Q: What does r²SCAN+rVV10 give for BaSnO2Br2 (space group P4mm)?
A: The unit cell volume (6 atoms) is 131.2 Å³.

Q: What does PBE give for LaInV2O8 (space group I-4m2)?
A: The unit cell volume (24 atoms) is 341.5 Å³.

Q: What does SevenNet-l3i5 (machine-learned potential) give for LuOF (space group R-3m)?
A: The unit cell volume (hexagonal axes) is 223.1 Å³ and the number of atoms in the cell is 18.

Q: What does PET-OMat-S (machine-learned potential) give for LiZnPS4 (lithium zinc thiophosphate) (space group I-4)?
A: The unit cell volume is 307.8 Å³ and the number of atoms in the cell is 14.

Q: What does HISS give for ZnGaAsS (space group R3m)?
A: The unit cell volume (hexagonal axes) is 253.5 Å³ and the number of formula units Z is 3.

Q: What does rVV10 give for VCdBr4 (space group C2/m)?
A: The unit cell volume is 331.8 Å³, the number of formula units Z is 2 and the volume per atom is 27.65 Å³.

Q: What does SevenNet-l3i5 (machine-learned potential) give for In4AlP2Sb3 (space group Cm)?
A: The unit cell volume is 615.9 Å³, the number of atoms in the cell is 20 and the volume per atom is 30.80 Å³.

Task: estimate the r2SCAN result for Gd2Fe2I (space group P-6m2).
Answer: unit cell volume 125.6 Å³ and number of atoms in the cell 5

Task: estimate the PBEsol result for layered hexagonal aluminium nitride.
Answer: unit cell volume 39.04 Å³ and number of formula units Z 2

Q: What does PBEsol give for Sn2AsTe (space group R-3m)?
A: The unit cell volume (hexagonal axes) is 321.4 Å³ and the number of formula units Z is 3.

Q: What does r2SCAN give for TaRhRuCu (space group F-43m)?
A: The unit cell volume (Z = 4) is 227.0 Å³ and the volume per atom is 14.19 Å³.

Task: estimate the PBE result for BaTe (barium monotelluride) (space group P6_3/mmc).
Answer: unit cell volume 355.1 Å³ and number of atoms in the cell 8